formula & space group & method & unit cell volume [Å³] & number of atoms in the cell & volume per atom [Å³] \\
\hline
tetragonal Sc3HfAg4 & P4/mmm & r2SCAN+SOC & 158.4 & 8 & 19.80 \\